{"compound": "Mg3Hg3S4Se2", "space_group": "No. 99", "method": "PET-OMat-S (machine-learned potential)", "cell volume (Z = 1) [Å³]": 252.9, "volume per atom [Å³]": 21.08}
{"compound": "cubic Cu3N", "method": "r2SCAN0", "cell volume (4 atoms) [Å³]": 54.76}
{"compound": "GdPdCd", "space_group": "No. 189", "method": "PET-OMat-S (machine-learned potential)", "cell volume [Å³]": 204.0, "number of formula units Z": 3}
{"compound": "ZrSnSe4", "space_group": "No. 10", "method": "r2SCAN+rVV10", "cell volume [Å³]": 156.8, "number of atoms in the cell": 6, "volume per atom [Å³]": 26.13}
{"compound": "NbSnS3Se", "space_group": "No. 156", "method": "PBE+D3(BJ)", "cell volume (6 atoms) [Å³]": 127.2, "volume per atom [Å³]": 21.21}
{"compound": "Mn3Sb", "space_group": "P63/mmc", "method": "r2SCAN", "cell volume (Z = 2) [Å³]": 132.2, "volume per atom [Å³]": 16.53}
{"compound": "RuGe2", "space_group": "No. 140", "method": "HSE06", "cell volume [Å³]": 183.3, "number of formula units Z": 4, "volume per atom [Å³]": 15.27}
{"compound": "Ga7Ge2", "space_group": "I4/mmm", "method": "r2SCAN", "cell volume (18 atoms) [Å³]": 358.9}
{"compound": "Ba3V2O8", "space_group": "R-3m", "method": "LDA", "cell volume (hexagonal axes, Z = 3) [Å³]": 580.3, "volume per atom [Å³]": 14.88}
{"compound": "Mn4Pd7Ge6", "space_group": "No. 229", "method": "PBE", "cell volume (34 atoms) [Å³]": 546.4}
{"compound": "Zr2InC MAX phase", "space_group": "No. 194", "method": "PBE", "cell volume (8 atoms) [Å³]": 148.2}
{"compound": "ferroelectric LiNbO3", "space_group": "R3c", "method": "CHGNet 0.3.0 (machine-learned potential)", "cell volume (hexagonal axes, Z = 6) [Å³]": 334.9}